Calculated properties

When trigonal Sr₃Mn₂FeO₉ (strontium manganese iron oxide) [P3m1, #156] is calculated with MACE-MPA-0 (machine-learned potential), the K_0 is 132 GPa.
We ran r²SCAN on BaCuAs2 [Cmcm] (-1% biaxial strain in the (001) plane) and found that its cell parameter a is 4.663 Å, its b-axis lattice constant is 16.88 Å, its c-axis length is 4.585 Å, its mass density is 6.455 g/cm³, its mean nearest-neighbour (NN) spacing is 2.732 Å and its distance from copper to the closest atom in its first coordination shell is 2.529 Å.
When a substitutional Cd impurity at the Ag site in monoclinic Rb₃KAg₂P₂ (rubidium potassium silver phosphide) [Pm, #6] (on 1 of 8 sublattice sites) is calculated with r²SCAN, the cell parameter a is 6.399 Å, the b-axis lattice constant is 6.037 Å, the c-axis length is 6.577 Å, the ⟨d_NN⟩ (dopant site, 2-fold coordination) is 2.484 Å and the per-atom volume change ΔV/V_0 is 0.800 %.
We ran HISS on VO2 [C2/m] and found that its total magnetic moment per atom is 0.33 μ_B/atom.
When a substitutional Sn impurity at the As site in orthorhombic AsSbSe₃ [Pnma, #62] (growth conditions most conducive to defect formation) is calculated with r2SCAN+rVV10 with HSE06 band edges (remark: further charges may be stable), the ΔE_f(q = +1) with the Fermi energy at the VBM is -0.35 eV, the ΔE_f(q = 0) with the Fermi energy at the VBM is 0.40 eV and the ΔE_f(q = -1) with the Fermi energy at the VBM is 1.09 eV.
When rhombohedral intermetallic BaPdZn₂ [R-3m, #166] is calculated with optB88-vdW, the Debye temperature Θ_D from the average sound velocity is 206.2 K.
When tetragonal intermetallic ZrNiPdAl₅ [I4mm, #107] is calculated with r²SCAN, the 4d-projected local density of states at the Fermi level per eV per zirconium atom is 0.33, the 3d-projected local density of states at the Fermi level per eV per nickel atom is 0.41, the 4d-projected local density of states at the Fermi level per eV per palladium atom is 0.16 and the 3p-projected local density of states at the Fermi level per eV per aluminum atom is 0.13.
We ran PET-OMat-S (machine-learned potential) on rhombohedral KScIn₂Br₆ (potassium scandium indium bromide) [R3, #146] (remark: without LO-TO splitting) and found that its ω_max(Γ) is 213 1/cm.
We ran r²SCAN on rhombohedral GaPSi₂ [R3m, #160] and found that its total magnetic moment per atom is 0.00 μ_B/atom.
We ran r2SCAN+SOC on electrons as charge carriers in rhombohedral Ag₂Ta₄O₁₁ (silver tantalum oxide) [R-3c, #167] and found that its Seebeck coefficient at room temperature and a carrier concentration of 1e+18 cm⁻³ is -415 μV K⁻¹, its Seebeck coefficient at room temperature and a carrier concentration of 1e+19 cm⁻³ is -224 μV K⁻¹ and its Seebeck coefficient at room temperature and a carrier concentration of 1e+21 cm⁻³ is -67 μV K⁻¹.
When tetragonal Hf₂Si (101) on GaSe (0001) (P6₃/mmc) is calculated with r2SCAN+rVV10, the d_min (film–substrate) is 2.71 Å and the interface dipole barrier is -0.57 eV.
When trigonal S₄Te₂Zr₃ [P3m1, #156] is calculated with r2SCAN+rVV10, the mean Bader effective charge Q_B of Zr is 2.03 e, the mean Bader effective charge Q_B of Te is -0.79 e and the mean Bader effective charge Q_B of S is -1.13 e.
When TiVMo6 [P4/mmm] is calculated with r²SCAN (remark: metallic, and in good metals electrons carry most of the heat), the electronic thermal conductivity from the Wiedemann–Franz law at room temperature is 120 W m⁻¹ K⁻¹, the Pugh's ratio B/G is 2.61, the compressional wave velocity is 6.33 km/s, the v_t is 3.19 km/s, the mean sound velocity v_m is 3.58 km/s, the characteristic Debye temperature Θ is 429 K and the glass limit of κ_lat is 1.1 W m⁻¹ K⁻¹.
We ran r2SCAN+U on MnZrF6 [R-3] and found that its Zr quadrupolar coupling constant C_Q (absolute value) is 1.13 MHz, its frequency of the uppermost Zr NQR line is 0.339 MHz, its V_zz(F) is 5.81 ×10²¹ V/m² and its electric field gradient asymmetry η at the fluorine nucleus is 0.08.
When tetragonal intermetallic Hf₂NbIn [P4/mmm, #123] is calculated with r²SCAN, the avg. Bader vol. (Hf) is 18.1 Å3, the avg. Bader vol. (Nb) is 21.7 Å3 and the avg. Bader vol. (In) is 25.8 Å3.
When monoclinic TlTbW₂O₈ (thallium terbium tungsten oxide) [C2/c, #15] is calculated with HSE (remark: 4f levels left out), the computed lowest direct bandgap is 4.32 eV, the computed band gap with SOC is 4.16 eV and the computed lowest direct bandgap including spin-orbit interaction is 4.26 eV.